DFT results

Crystal & Symmetry & Method & Result \\
\hline
PVS$_{4}$ & C2/m & rVV10 & unit cell volume 487.3 Å³; number of atoms in the cell 24 \\
Cd$_{4}$Te$_{3}$Se & P$\bar{4}$3m & r2SCAN & unit cell volume 268.8 Å³; number of formula units Z 1 \\
Cs2YSbTe4 & P2/m & PBEsol & unit cell volume 304.9 Å³; number of formula units Z 1 \\
C$_{2}$I$_{4}$O$_{2}$Pt$_{2}$ & C2/c & r2SCAN+D3(BJ) & unit cell volume (Z = 4) 1156 Å³ \\